Computed values

When monoclinic RbYCl4 in C2/c, No. 15 is calculated with r2SCAN+rVV10, the Y–Cl nearest-neighbor distance is 2.53 Å and the Rb–Cl nearest-neighbor distance is 3.19 Å.
We ran r²SCAN on SrPd2GeP in I4mm and found that its Ge–P nearest-neighbor distance is 2.44 Å, its Pd–P nearest-neighbor distance is 2.49 Å and its Sr–Pd nearest-neighbor distance is 3.26 Å.
We ran r2SCAN+rVV10 on monoclinic AuS in C2/m, No. 12 and found that its Au–S nearest-neighbor distance is 2.30 Å.
When cubic Ca3Mo2Si3O12 in Ia-3d, No. 230 is calculated with r2SCAN+U, the Si–O nearest-neighbor distance is 1.64 Å, the Mo–O nearest-neighbor distance is 2.12 Å and the Ca–O nearest-neighbor distance is 2.41 Å.
We ran r²SCAN on orthorhombic Ca3(BH4)3(BO3) in Cmc21, No. 36 and found that its H–B nearest-neighbor distance is 1.21 Å, its B–O nearest-neighbor distance is 1.37 Å and its Ca–O nearest-neighbor distance is 2.30 Å.
We ran r2SCAN+rVV10 on monoclinic SrTe2 in C2/c, No. 15 and found that its smallest tellurium–tellurium separation d_min is 2.85 Å and its Sr–Te nearest-neighbor distance is 3.40 Å.
We ran r²SCAN on rhombohedral MoAl5 in R-3c, No. 167 and found that its smallest aluminum–aluminum separation d_min is 2.71 Å and its Mo–Al nearest-neighbor distance is 2.71 Å.
We ran r2SCAN+rVV10 on trigonal Fr3Sb5O9 in P31m, No. 157 and found that its Sb–O nearest-neighbor distance is 1.88 Å and its Fr–O nearest-neighbor distance is 3.01 Å.
We ran r²SCAN on tetragonal SrMgRh in I4/mmm, No. 139 and found that its Mg–Rh nearest-neighbor distance is 2.67 Å and its Sr–Rh nearest-neighbor distance is 3.22 Å.
When rhombohedral LaNi3 in R-3m, No. 166 is calculated with r²SCAN, the smallest nickel–nickel separation d_min is 2.39 Å and the La–Ni nearest-neighbor distance is 2.65 Å.
When hexagonal Sc6IrGe2 in P-62m, No. 189 is calculated with r²SCAN, the Sc–Ir nearest-neighbor distance is 2.71 Å and the Sc–Ge nearest-neighbor distance is 2.78 Å.
When rhombohedral Sc4NiAu2Zn in R-3m, No. 166 is calculated with r²SCAN, the Sc–Ni nearest-neighbor distance is 2.74 Å, the Sc–Au nearest-neighbor distance is 2.81 Å and the Sc–Zn nearest-neighbor distance is 2.92 Å.
When orthorhombic La7In3 in Immm, No. 71 is calculated with r²SCAN, the smallest lanthanum–lanthanum separation d_min is 3.15 Å and the La–In nearest-neighbor distance is 3.21 Å.
When hexagonal CsBaHg4 in P6/mmm, No. 191 is calculated with r²SCAN, the smallest mercury–mercury separation d_min is 3.03 Å, the Ba–Hg nearest-neighbor distance is 3.58 Å and the Cs–Hg nearest-neighbor distance is 4.06 Å.
We ran r²SCAN on monoclinic Rb3Na2ReO6 in C2/m, No. 12 and found that its Re–O nearest-neighbor distance is 1.89 Å, its Na–O nearest-neighbor distance is 2.26 Å and its Rb–O nearest-neighbor distance is 2.78 Å.
When GdCl2 in R3m is calculated with r2SCAN+rVV10, the Gd–Cl nearest-neighbor distance is 2.77 Å.
When hexagonal SrRh6Sn3As in P-6m2, No. 187 is calculated with r²SCAN, the Rh–As nearest-neighbor distance is 2.48 Å, the Rh–Sn nearest-neighbor distance is 2.64 Å and the Sr–Sn nearest-neighbor distance is 3.24 Å.
When tetragonal Y2CrAuC in P4/mmm, No. 123 is calculated with r²SCAN, the Cr–C nearest-neighbor distance is 1.94 Å, the Y–C nearest-neighbor distance is 2.49 Å and the Y–Au nearest-neighbor distance is 3.16 Å.
We ran r²SCAN on SrNd2Al2O7 in I4/mmm and found that its Al–O nearest-neighbor distance is 1.85 Å, its Nd–O nearest-neighbor distance is 2.38 Å and its Sr–O nearest-neighbor distance is 2.63 Å.
We ran r²SCAN on tetragonal Y2O2(SeO4) in I41/acd, No. 142 and found that its Se–O nearest-neighbor distance is 1.66 Å and its Y–O nearest-neighbor distance is 2.22 Å.
We ran r²SCAN on protoenstatite (MgSiO3) and found that its Si–O nearest-neighbor distance is 1.59 Å and its Mg–O nearest-neighbor distance is 2.01 Å.
When monoclinic HgIn2I8 in C2/m, No. 12 is calculated with r2SCAN+rVV10, the In–I nearest-neighbor distance is 2.69 Å and the Hg–I nearest-neighbor distance is 2.99 Å.
We ran r²SCAN on trigonal Y3Cu2Ga in P-3m1, No. 164 and found that its Y–Cu nearest-neighbor distance is 2.96 Å and its Y–Ga nearest-neighbor distance is 3.04 Å.
We ran r²SCAN on orthorhombic YPdIn4 in Cmcm, No. 63 and found that its Pd–In nearest-neighbor distance is 2.69 Å, its smallest indium–indium separation d_min is 3.02 Å and its Y–In nearest-neighbor distance is 3.14 Å.
When GdLuCu2O2Te2 in P4mm is calculated with r²SCAN, the Lu–O nearest-neighbor distance is 2.22 Å, the Gd–O nearest-neighbor distance is 2.29 Å and the Cu–Te nearest-neighbor distance is 2.65 Å.
We ran r2SCAN+rVV10 on rhombohedral Pd2Bi3 in R-3c, No. 167 and found that its Pd–Bi nearest-neighbor distance is 2.74 Å.
We ran r²SCAN on cubic MgRhPdSn in F-43m, No. 216 and found that its Mg–Rh nearest-neighbor distance is 2.76 Å, its Pd–Sn nearest-neighbor distance is 2.76 Å and its Rh–Sn nearest-neighbor distance is 2.76 Å.
When monoclinic K3LiPa2S6 in C2/m, No. 12 is calculated with r2SCAN+rVV10, the Pa–S nearest-neighbor distance is 2.75 Å, the Li–S nearest-neighbor distance is 2.84 Å and the K–S nearest-neighbor distance is 3.13 Å.
We ran r²SCAN on tetragonal NiPdGa in P4/nmm, No. 129 and found that its Ni–Ga nearest-neighbor distance is 2.40 Å and its Pd–Ga nearest-neighbor distance is 2.51 Å.
We ran r2SCAN+rVV10 on NiMn2Te3 in P21/m and found that its Ni–Te nearest-neighbor distance is 2.53 Å, its Mn–Te nearest-neighbor distance is 2.67 Å and its Ni–Mn nearest-neighbor distance is 2.67 Å.
When orthorhombic CoPtO4 in Fdd2, No. 43 is calculated with r2SCAN+U, the Co–O nearest-neighbor distance is 1.89 Å and the Pt–O nearest-neighbor distance is 1.94 Å.
When triclinic C12H10BiI3N2 in P-1, No. 2 is calculated with r2SCAN+rVV10, the H–C nearest-neighbor distance is 1.08 Å, the N–C nearest-neighbor distance is 1.34 Å, the smallest carbon–carbon separation d_min is 1.35 Å, the N–Bi nearest-neighbor distance is 2.52 Å, the H–I nearest-neighbor distance is 2.91 Å and the Bi–I nearest-neighbor distance is 2.92 Å.